When Sr<sub>8</sub>As<sub>5</sub>Br (I-4, #82) is calculated with r2SCAN+rVV10, the mean atomic volume is 30.1 Å3/atom.
We ran HSE06 on the lanthanum silver niobium oxide LaAgNb<sub>2</sub>O<sub>7</sub> (I-4m2, #119) and found that its theoretical band-gap energy is 2.63 eV.
When PbGe(PO4)2 (C2/m) is calculated with r2SCAN, the energy above the ground-state hull is 5 meV atom⁻¹, the cohesive energy E<sub>c</sub> is 5.15 eV per atom, the density is 5.24 g cm⁻³ and the formation enthalpy with spin-orbit coupling is -2.104 eV per atom.
We ran HSE06 on rock-salt zirconium monocarbide (Fm-3m, #225) ((110)-plane biaxial strain: +3%) and found that its min. optical phonon freq. at Γ (imag. as negative) is 329.6 1/cm.